First-principles data

* Sr5C4S (Cm): DFT-r2SCAN net moment per formula unit 0.00 μB
* Mn4Rh4BiSb3 (P-43m): r²SCAN+rVV10 (remark: another spin order may be lower) magnetic moment 14.84 μB/formula unit
* K2SiC (Fd-3m): DFT-HSE06 net moment per formula unit 0.00 μB
* Ni5Pt2 (C2/m): DFT-r2SCAN net magnetic moment 4.70 μB/formula unit
* AgAu2SI (P4/nmm): r²SCAN+rVV10 M_tot per f.u. 0.00 μ_B
* Cu2TaCo3 (Cm): DFT-r2SCAN (remark: another spin order may be lower) magnetic moment per formula unit 3.80 μB
* Cu5As2 (Ibam): DFT-r2SCAN total magnetic moment per formula unit 0.00 μB
* LaCuZn4 (P-6m2): DFT-r2SCAN net magnetic moment 0.00 μB per formula unit
* Pd7Fe (Fm-3m): DFT-r2SCAN total spin moment per formula unit 6.10 μB
* TaCo2In (Fm-3m): DFT-PBEsol magnetic moment 1.98 μB per formula unit
* Cu2NiWS5 (P-3m1): r²SCAN+rVV10 (remark: the magnetic order is undecided) total spin moment per formula unit 0.53 μB
* LaGdCd6 (P-6m2): DFT-r2SCAN (remark: another spin order may be lower) magnetic moment 7.46 μB/formula unit
* LaPS4 (Pnnm): r²SCAN+rVV10 net moment per formula unit 0.00 μB
* Na2MgNpSe4 (P2/m): DFT-r2SCAN magnetic moment 0.00 μB per formula unit
* Ti3Al5 (Cmmm): DFT-r2SCAN magnetic moment 0.81 μB/formula unit
* Sr2MgP2 (Pnma): DFT-r2SCAN magnetic moment 0.00 μB/formula unit
* AlSiCN (R3m): DFT-HSE06 magnetic moment per formula unit 0.00 μB
* TiV2RuP4 (P21212): DFT-r2SCAN total magnetic moment 0.00 μB/formula unit
* Cu2AlBiO6 (R3): DFT-PBEsol (remark: another spin order may be lower) magnetic moment 2.03 μB per formula unit
* Rb2MgMnBr6 (R-3m): r²SCAN+U+rVV10 total spin moment 0.00 μB/formula unit
* Li2IrO3 (C2/m): DFT-PBE (remark: other calculations of this phase find no net moment) total magnetic moment 0.97 μB per formula unit
* Ag2BeSiS4 (I-4): DFT-r2SCAN net moment 0.00 μB/formula unit
* Sc4HfZrCo6 (I4/mmm): vdW-DF2 (remark: another spin order may be lower) magnetic moment 2.60 μB per formula unit
* CsAs4O6F (Pm): rev-vdW-DF2 net magnetic moment 0.00 μB/formula unit